Hf₂Si contact on ZnO (0001) | r²SCAN | interface energy: -3.02 J/m²
TiAl contact on GaAs (001) | r²SCAN | interface energy: 0.58 J/m²
YPd₃ contact on O-terminated diamond (001) | r²SCAN | interface energy: -3.33 J/m²
Ta contact on InGaAs₂ (001) | r²SCAN | interface energy: 0.17 J/m²